At the r2SCAN+rVV10 level, CdSb2H4F16 (#2) shows an energy above the convex hull of 0.0 meV per atom, an atomization energy per atom of 3.55 eV per atom, a density ρ of 3.99 g/cm^3 and an E_form (SOC) of -2.223 eV per atom. According to r²SCAN, Cs2ZnRu(CN)6 (#225) has an energy above the convex hull of 0.0 meV per atom, an atomization energy per atom of 5.47 eV per atom and a density ρ of 3.28 g/cm^3. At the r2SCAN+rVV10 level, Rb4Ag2BiSb (#38) shows an energy above the convex hull of 0.0 meV per atom, an atomization energy per atom of 2.30 eV per atom, a density ρ of 4.90 g/cm^3 and an E_form (SOC) of -0.420 eV per atom. At the r2SCAN+rVV10 level, TlPbHgCl5 (#15) shows an energy above the convex hull of 87 meV per atom, an atomization energy per atom of 2.70 eV per atom, a density ρ of 5.22 g/cm^3 and an E_form (SOC) of -1.037 eV per atom. According to r2SCAN+rVV10, C12H9NO4 (#2) has an energy above the convex hull of 255 meV per atom, an atomization energy per atom of 5.26 eV per atom and a density ρ of 1.55 g/cm^3.